Simulation summary

r2SCAN+rVV10 run on C8H12I2 in C2/c finished: unit-cell volume = 1017 Å³, number of formula units Z = 4
r²SCAN run on LaGaAl3 in I4mm finished: unit-cell volume (10 atoms) = 207.0 Å³, volume per atom = 20.70 Å³
r2SCAN+rVV10 run on Ca3Bi2O in Cmcm finished: unit-cell volume = 631.7 Å³, number of atoms in the cell = 24
PBE run on Mn4PtHg in Pmc21 finished: unit-cell volume = 183.0 Å³, number of atoms in the cell = 12